| compound | symmetry | functional | unit-cell volume (12 atoms) [Å³] | volume per atom [Å³] |
|---|---|---|---|---|
| WMo | Amm2 | PET-OMat-S (machine-learned potential) | 191.8 | 15.98 |